With PBEsol+DMFT, we obtain for the point defect Ag_{Rh} in HfRhNi₂ in P4/mmm (1 in 8) (remark: doubtful: differences from other cells or methods may come from unequal k-meshes, smearings or other settings) a max. long-lived d moment (PM state) of 0.124 Bohr magnetons and a maximum short-time (τ = 0) d-shell moment of 1.022 Bohr magnetons.

With r2SCAN, we obtain for SrSnS3 in Pnma (at 300 K) an a-axis phonon thermal conductivity κph of 1.6 W/m·K, a κL along b of 3.5 W/m·K and a lattice thermal conductivity along the c axis of 1.8 W/m·K.

Calculations on Tl₂OsBr₂Cl₄ in C2/m with r²SCAN+rVV10 yield an electron effective mass of 4.50 m0.

With r²SCAN+rVV10, we obtain for Ca8Bi5Sb in I-4 a Sb 5p PDOS per atom integrated over occupied states of 4.8 and an antimony 5p band centre (filled states only, Fermi level at zero) of -1.42 eV.

Calculations on Au5In2Sb2 in P-1 with r2SCAN yield a Sb 5s PDOS per atom integrated over occupied states of 1.8, an antimony 5s band centre (filled states only, Fermi level at zero) of -9.30 eV, a Sb 5p PDOS per atom integrated over occupied states of 3.3 and an antimony 5p band centre (filled states only, Fermi level at zero) of -3.49 eV.

Calculations on BaLa₄Cr₄TiO₁₅ in Cmmm with r²SCAN+U shifted to the HSE06 gap yield an index of refraction along a at a wavelength of 589 nm of 2.33, a refractive index for 589 nm light polarised parallel to the b-axis of 2.34 and a real part of the refractive index for E ∥ c at 589 nm of 2.31.

With r2SCAN, we obtain for the a-SnTiO₄/GaN interface (remark: a learned potential made the glass) a mass density of the insulator of 4.488 g/cc and an insulator's high-frequency relative permittivity ε∞ of 4.007.

Calculations on the (11-20) surface of SrAu3 in R-3m (7.0 Å film) with vdW-DF3-opt1 yield a computed band gap Eg of 0.00 eV.

With r2SCAN, we obtain for CeRuPO in P4/nmm a Ce 5d PDOS at EF (states/eV/Ce atom) of 0.12, a Ce 4f PDOS at EF (states/eV/Ce atom) of 1.90, a Ru 4d PDOS at EF (states/eV/Ru atom) of 0.34, a P 3p PDOS at EF (states/eV/P atom) of 0.094 and an O 2p PDOS at EF (states/eV/O atom) of 0.032.

With r2SCAN, we obtain for SrPdIn4 in Cmcm a ħω_p of 5.0 eV, a Fermi velocity vF (rms) of 0.81 ×10⁶ m/s, a density of states at the Fermi level for both spins of 0.36 per eV per atom, a λe-ph of 0.43, a transport electron-phonon coupling constant of 0.43 and a phonon energy at which the cumulative transport electron-phonon coupling reaches half its total of 8.7 meV.

Calculations on Sc₂Bi in P4/nmm with r2SCAN yield a mean interband ε″ (800–2500 nm) of 19.

With HSE06+SOC, we obtain for electrons in MgBe2As2 in P-3m1 a S at carrier concentration 1e+18 cm⁻³ and T = 600 K of -488 μV/K, a S at carrier concentration 1e+19 cm⁻³ and T = 600 K of -292 μV/K and a S at carrier concentration 1e+20 cm⁻³ and T = 600 K of -119 μV/K.

Calculations on Sr3ZnAl3 in C2/m with r2SCAN yield a resistivity–mean free path product along the worst axis of 80.0 ×10⁻¹⁶ Ω m².

Calculations on CuPt-ordered InAs₀.₅P₀.₅ with r2SCAN yield a root mean square displacement (RMSD) of phosphorus atoms along a single axis at 0 K of 5.0 pm, a root mean square displacement (RMSD) of phosphorus atoms along a single axis at room temperature of 10.0 pm, a root mean square displacement (RMSD) of arsenic atoms along a single axis at 0 K of 4.2 pm, a root mean square displacement (RMSD) of arsenic atoms along a single axis at room temperature of 10.3 pm, a root mean square displacement (RMSD) of indium atoms along a single axis at 0 K of 4.1 pm and a root mean square displacement (RMSD) of indium atoms along a single axis at room temperature of 10.9 pm.

With r2SCAN, we obtain for the neutral point defect V_{Cu} in Cu₃Pt₃S₈ in R-3m (Cu-rich) a formation energy E_f of 0.60 eV.

Calculations on Mg₆ZnIn₂ in P-62m with r2SCAN yield a width of the hyperbolic region of 0.00 eV and a mean interband ε″ (800–2500 nm) of 52.